Simulation summary

| crystal | space group | system | theory | remark | result |
|---|---|---|---|---|---|
| monoclinic Mg₂Sr₂P₃ | C2/m, no. 12 | 600 K | r2SCAN | - | third-order anharmonic force in classically sampled thermal configurations as a percent of the harmonic force 27; percent 4-phonon contribution to τ⁻¹ of heat-carrying phonons 9; off-diagonal contribution to lattice thermal conductivity in percent 14 |
| tetragonal Ga₄AgPd₃Y₂ | P4̄m2, no. 115 | - | r2SCAN | - | Y 4d projected DOS at the Fermi level (states/eV per Y atom) 0.87; Pd 4d projected DOS at the Fermi level (states/eV per Pd atom) 0.24; Ag 4d projected DOS at the Fermi level (states/eV per Ag atom) 0.096; Ga 4s projected DOS at the Fermi level (states/eV per Ga atom) 0.038; Ga 4p projected DOS at the Fermi level (states/eV per Ga atom) 0.55 |
| tetragonal Ni₃Si (trinickel silicide) | I4/mmm, no. 139 | - | r2SCAN | - | average QTAIM charge of Ni -0.13 e; average QTAIM charge of Si 0.40 e |
| melt-quenched amorphous Si₆₇H₃₃ (1.901 g/cm3) | - | - | r²SCAN with HSE06's shift | a learned potential made the glass; this method failed a lab check: refractive index | refractive index at 633 nm 3.353 |
| monoclinic Mg₂CuLiO₄ | C2/c, no. 15 | - | r2SCAN | - | formation energy relative to the convex hull 65 meV atom⁻¹; cohesive energy 4.59 eV/atom; D_calc 4.10 g/cc |
| trigonal CrNiAgF₆ | P3̄1c, no. 163 | - | r²SCAN+U | - | saturation magnetic polarisation Js 0.095 T |
| tetragonal Cu₃AgPd₂ | I4/mmm, no. 139 | I4/mmm ordering, 67% unlike pairs | MACE-MPA-0 (machine-learned potential) | - | polycrystalline transverse sound velocity 1.702 km/s; ΘD (elastic) 236.9 K |
| monoclinic Zr₁₁Hg₄N₁₀ | C2/m, no. 12 | - | r2SCAN | - | formation enthalpy -1.56 eV/atom |